Computed values

Calculations on cubic ZnPtSn (#216) with DFT-PBEsol yield a bulk elastic modulus of 122 GPa. Calculations on rhombohedral Bi2TeS2 (#160) (temperature: 300 K) with r2SCAN+rVV10 yield a κ_L along a of 2.1 W/(m K), a b-axis lattice thermal conductivity of 2.1 W/(m K) and a lattice thermal conductivity κ_l in the c direction of 0.83 W/(m K). With DFT-r2SCAN, we obtain for orthorhombic Ti2AgAl3 (#65) ((010) in-plane biaxial strain of -0.75%) a longest Ag bond length in the first coordination shell of 2.881 angstrom and an out-of-plane strain ε_⊥ for the (010) orientation of 0.566 %. Calculations on rock-salt columbium carbide (#225) with MS2 (remark: without LO-TO splitting) yield a top zone-centre optical mode of 544 cm⁻¹. When it is measured, the zone-centre TO phonon is 17 THz (zone-centre optical mode, TO and LO not distinguished). Calculations on orthorhombic Ba5In2Sb6 (#55) with r2SCAN+rVV10 yield an E_hull of 0.0 meV/atom, a cohesive energy per atom of 3.61 eV/atom, a crystal density of 5.53 g cm⁻³ and a heat of formation with spin-orbit effects included of -1.056 eV/atom. Experiment gives it a density of 5.59 g/cm³ (orthorhombic, calculated from lattice parameters). With r2SCANh, we obtain for tetragonal lithium rhenate(VII) (LiReO4) (#88) a calculated E_g of 4.9 eV. Calculations on trigonal Pb3BiTe2 (#164) with r2SCAN+rVV10 yield a shear modulus of 10 GPa and a modulus of elasticity in tension of 27 GPa. Calculations on SrCaSi (Pnma) (at 300 K) with DFT-r2SCAN yield an ω at 50% κ_ph accumulation (100 nm grains) of 56 cm⁻¹ and an ω at 90% κ_ph accumulation (100 nm grains) of 179 cm⁻¹.